DFT results

sodium bismuth telluride (NaBiTe2) (No. 166)
functional: r2SCAN
conventional cell volume (hexagonal axes): 395.5 Å³
number of atoms in the cell: 12
volume per atom: 32.96 Å³